DFT results

scheelite O4SrW by DFT-LDA => volume of the unit cell (Z = 4) 329.8 Å³, volume per atom 13.74 Å³
O2W [P6_3/mmc, no. 194] by HSE06+D3 => volume of the unit cell 66.12 Å³, number of formula units Z 2
Ba3OTe2 [P-3m1] by MACE-MPA-0 (machine-learned potential) => volume of the unit cell 214.5 Å³, number of atoms in the cell 6
Ca4SSe3 [R3m, no. 160] by r2SCAN+rVV10 => volume of the unit cell (hexagonal axes, 24 atoms) 810.0 Å³